DFT results

Al₇Se₁₀ (R32, No. 155) by HSEsol => total magnetic moment 0.00 μB/formula unit
Zr₂OSe₃ (C2/m, No. 12) by r2SCAN+rVV10 => total magnetic moment 0.00 μB/formula unit